DFT results

## ScMnAgCl6 (P-31c)
r2SCAN with spin–orbit coupling results
magneto-crystalline anisotropy energy density K_MCA: -0.033 MJ/m³
MCA energy: -0.045 meV per magnetic atom